Calculated properties

MgZnO2 (Cm) | rigid-ion Morse (force field) | unit cell volume 379.1 Å³ | number of formula units Z 8
AlCoIrMn (P4₂/mmc, no. 131) | PBEsol | cell volume 99.20 Å³ | number of atoms in the cell 8 | volume per atom 12.40 Å³
CuNbRu₂ (P4/mmm, no. 123) | r2SCAN | cell volume 56.11 Å³ | number of formula units Z 1
PdGaO2 (R-3m) | r2SCAN | unit cell volume (hexagonal axes) 135.3 Å³ | number of atoms in the cell 12 | volume per atom 11.27 Å³